DFT results

With r2SCAN meta-GGA, we obtain for Co2Rh4Ir5 (space group C2/m) a states at the Fermi level per eV per atom of its element (Co 3d) of 1.20, a states at the Fermi level per eV per atom of its element (Rh 4d) of 1.07 and a states at the Fermi level per eV per atom of its element (Ir 5d) of 0.87.
With r2SCAN meta-GGA, we obtain for Nb2Pd9Te (space group #123) a states at the Fermi level per eV per atom of its element (Nb 4d) of 0.79, a states at the Fermi level per eV per atom of its element (Pd 4d) of 0.15, a states at the Fermi level per eV per atom of its element (Te 5s) of 0.084 and a states at the Fermi level per eV per atom of its element (Te 5p) of 0.36.
Calculations on W2Ru5Ir (space group Amm2) with r2SCAN meta-GGA yield a states at the Fermi level per eV per atom of its element (W 5d) of 0.43, a states at the Fermi level per eV per atom of its element (Ru 4d) of 0.77 and a states at the Fermi level per eV per atom of its element (Ir 5d) of 0.45.
Calculations on CaY2Mg (space group #99) with r2SCAN meta-GGA yield a states at the Fermi level per eV per atom of its element (Ca 3d) of 0.67 and a states at the Fermi level per eV per atom of its element (Y 4d) of 0.87.
Calculations on Ba8Pd3Pt (space group #166) with r2SCAN+rVV10 yield a states at the Fermi level per eV per atom of its element (Ba 5d) of 0.45, a states at the Fermi level per eV per atom of its element (Pd 4d) of 0.021 and a states at the Fermi level per eV per atom of its element (Pt 5d) of 0.026.
Calculations on Th2Mn12P7 (space group #174) with r2SCAN meta-GGA yield a states at the Fermi level per eV per atom of its element (Th 6d) of 0.48, a states at the Fermi level per eV per atom of its element (Th 5f) of 0.28, a states at the Fermi level per eV per atom of its element (Mn 3d) of 0.62 and a states at the Fermi level per eV per atom of its element (P 3p) of 0.090.
With r2SCAN meta-GGA, we obtain for NbRhGa (space group #189) a states at the Fermi level per eV per atom of its element (Nb 4d) of 0.72, a states at the Fermi level per eV per atom of its element (Rh 4d) of 0.46, a states at the Fermi level per eV per atom of its element (Ga 4s) of 0.014 and a states at the Fermi level per eV per atom of its element (Ga 4p) of 0.26.
Calculations on Cr5C2 (space group C2/c) with r2SCAN meta-GGA yield a states at the Fermi level per eV per atom of its element (Cr 3d) of 0.82 and a states at the Fermi level per eV per atom of its element (C 2p) of 0.077.